Computed values

At the HSE06 + spin-orbit coupling level, the In0.25Ga0.75N/Al0.875Ga0.125N heterojunction grown on GaN(0001) (remark: this method failed a lab check: barrier for holes) shows a band offset VBM(In0.25Ga0.75N) − VBM(Al0.875Ga0.125N) of 0.742 eV.
According to a dielectric-dependent hybrid + spin-orbit coupling, the β-Al0.25In0.25Ga1.5O3/β-In0.5Ga1.5O3 heterojunction grown on β-Al0.25In0.25Ga1.5O3(010) (remark: this method failed a lab check: barrier for holes) has a band offset VBM(β-Al0.25In0.25Ga1.5O3) − VBM(β-In0.5Ga1.5O3) of -0.0247 eV.
At the HSE06 + spin-orbit coupling level, the In0.1875Al0.6875Ga0.125N/Al0.4375Ga0.5625N heterojunction grown on ZnO(0001) (remark: this method failed a lab check: barrier for holes) shows a band offset VBM(In0.1875Al0.6875Ga0.125N) − VBM(Al0.4375Ga0.5625N) of -0.143 eV.
According to HSE06 + spin-orbit coupling, the ZnSe/Si0.03125Ge0.96875 heterojunction grown on GaAs(110) has a band offset VBM(ZnSe) − VBM(Si0.03125Ge0.96875) of -1.56 eV, a calculated band gap of ZnSe of 2.32 eV and a calculated band gap of Si0.03125Ge0.96875 of 0.720 eV.
According to a dielectric-dependent hybrid + spin-orbit coupling, LaGa0.25Sc0.75O3/SrSnO3 on SrHf0.25Sn0.75O3(001) has a band offset VBM(LaGa0.25Sc0.75O3) − VBM(SrSnO3) of 0.594 eV, a calculated band gap of LaGa0.25Sc0.75O3 of 6.346 eV and a calculated band gap of SrSnO3 of 4.243 eV.
According to a dielectric-dependent hybrid + spin-orbit coupling, the β-Al0.75In0.25GaO3/β-Al0.75In0.5Ga0.75O3 heterojunction grown on β-Al0.75In0.5Ga0.75O3(−201) (remark: this method failed a lab check: barrier for holes) has a band offset VBM(β-Al0.75In0.25GaO3) − VBM(β-Al0.75In0.5Ga0.75O3) of -0.160 eV.
At the a dielectric-dependent hybrid + spin-orbit coupling level, the BiGaO3/KTaO3 heterojunction grown on BiGaO3(001) shows a band offset VBM(BiGaO3) − VBM(KTaO3) of 0.981 eV, a calculated band gap of BiGaO3 of 3.294 eV and a calculated band gap of KTaO3 of 3.871 eV.
According to a dielectric-dependent hybrid + spin-orbit coupling, the Ca0.5Pb0.5Zr0.25Ti0.75O3/SrHfO3 heterojunction grown on Sr0.5Pb0.5Zr0.5Ti0.5O3(001) has a band offset VBM(Ca0.5Pb0.5Zr0.25Ti0.75O3) − VBM(SrHfO3) of 1.702 eV, a calculated band gap of Ca0.5Pb0.5Zr0.25Ti0.75O3 of 2.423 eV and a calculated band gap of SrHfO3 of 6.326 eV.
At the HSE06 + spin-orbit coupling level, Al0.4375Ga0.5625N/GaN on Al0.4375Ga0.5625N(0001) (remark: this method failed a lab check: barrier for holes) shows a band offset VBM(Al0.4375Ga0.5625N) − VBM(GaN) of -0.397 eV.
At the a dielectric-dependent hybrid + spin-orbit coupling level, the K0.5Na0.5TaO3/Ba0.5Pb0.5TiO3 heterojunction grown on LSAT(001) shows a band offset VBM(K0.5Na0.5TaO3) − VBM(Ba0.5Pb0.5TiO3) of -1.43 eV, a calculated band gap of K0.5Na0.5TaO3 of 4.09 eV and a calculated band gap of Ba0.5Pb0.5TiO3 of 2.38 eV.
At the a dielectric-dependent hybrid + spin-orbit coupling level, the La0.5Bi0.5AlO3/SrGeO3 heterojunction grown on SrGeO3(001) shows a band offset VBM(La0.5Bi0.5AlO3) − VBM(SrGeO3) of 0.462 eV, a calculated band gap of La0.5Bi0.5AlO3 of 4.193 eV and a calculated band gap of SrGeO3 of 2.571 eV.
At the a dielectric-dependent hybrid + spin-orbit coupling level, β-AlGaO3/β-Al0.75In0.25GaO3 on β-AlGaO3(−201) (remark: this method failed a lab check: barrier for holes) shows a band offset VBM(β-AlGaO3) − VBM(β-Al0.75In0.25GaO3) of -0.315 eV.